DFT results

Q: What does HSE06 give for ordered Mg0.5Cd0.5Se (space group R3m)?
A: The calculated lowest direct bandgap is 2.31 eV, the calculated band gap in the presence of spin-orbit coupling is 2.17 eV and the calculated minimum direct band gap with spin-orbit coupling is 2.17 eV.